Calculated properties

formula	symmetry	functional	ε1 at 633 nm	imaginary dielectric function ε2(633 nm)
rhombohedral ZrCu₄ZnAl₂	R-3m	r²SCAN	-3.2	17
tetragonal CaY₂As₂	P4/mbm	r²SCAN	9.1	11
orthorhombic In₂Sn₄Bi	Cmmm	r²SCAN	-38	22
SrSb	P63/mmc	r2SCAN+rVV10	4.8	2.5
Ba3Sb2F	Cmcm	r2SCAN+rVV10	8.1	2.9
BaMg2PtAg	I4mm	r²SCAN	-11	9.3
monoclinic Hf₂ZrZn	P2/m	r²SCAN	3.0	24
monoclinic Sc₄Se₅S	C2/m	r²SCAN	15	1.1
orthorhombic Sr₂Pt₃	Cmce	r²SCAN	3.2	12
MgZnGa6	P4/mmm	r²SCAN	-56	20
tetragonal YZrGe	P4/nmm	r²SCAN	8.9	16
tetragonal Ba₂Pd₅Sb	I4mm	r²SCAN	1.8	17